* Sc6Ru5Si in Cmmm: r2SCAN plasma energy 4.5 eV, root mean square Fermi speed 0.51 ×10⁶ m/s, states of both spins at Fermi level 0.49 per eV per atom, electron phonon coupling lambda 0.23, transport electron phonon coupling 0.23, phonon energy below which half of the transport coupling lies 18 meV
* VMoF8 in P21: HSE06+D3 calculated band gap 2.55 eV
* V4O3F9 in P1: r2SCAN+U electrons per atom (filled shells, V 3d) 2.9, band centre from the valence band top (filled shells, V 3d) -3.53 eV, electrons per atom (filled shells, O 2p) 4.6, band centre from the valence band top (filled shells, O 2p) -3.97 eV, electrons per atom (filled shells, F 2p) 5.6, band centre from the valence band top (filled shells, F 2p) -4.93 eV
* BiNi2InO6 in R3: r2SCAN+U effective density of valence states at 300 K 9.5e+20 per cm³, distance to the next valence band of its spin 0.00 eV, distance to the valence top of the other spin 0.01 eV